Within r2SCAN meta-GGA, YSc5Al3 (P63/mcm) is found to have a first-neighbor distance r(Sc–Al) of 2.80 Å, a Sc–Sc nearest-neighbor distance of 3.14 Å and an Y–Y nearest-neighbor distance of 3.14 Å.
Na4Ce3SnS8 (R-3m) was studied in r2SCAN meta-GGA, where its first-neighbor distance r(Ce–S) equals 2.81 Å, its first-neighbor distance r(Sn–S) equals 2.88 Å and its first-neighbor distance r(Na–S) equals 2.92 Å.
Within r2SCAN meta-GGA, Sc8SnSb5 (I-4) is found to have a first-neighbor distance r(Sc–Sn) of 2.94 Å and a first-neighbor distance r(Sc–Sb) of 2.95 Å.
Sc6SnAs3P2 (C2/m) was studied in r2SCAN meta-GGA, where its first-neighbor distance r(Sc–As) equals 2.64 Å, its first-neighbor distance r(Sc–P) equals 2.65 Å and its first-neighbor distance r(Sc–Sn) equals 2.86 Å.
LiZn2Mn3O8 (C2/m) was studied in r2SCAN+U, where its first-neighbor distance r(Mn–O) equals 1.90 Å, its first-neighbor distance r(Zn–O) equals 1.94 Å and its first-neighbor distance r(Li–O) equals 2.01 Å.
Within r2SCAN meta-GGA, La3Cu4Zn4 (Immm) is found to have a first-neighbor distance r(Cu–Zn) of 2.47 Å and a first-neighbor distance r(La–Cu) of 3.14 Å.
Bi4In2S9 (P-3c1) was studied in r2SCAN+rVV10, where its first-neighbor distance r(In–S) equals 2.60 Å and its first-neighbor distance r(Bi–S) equals 2.75 Å.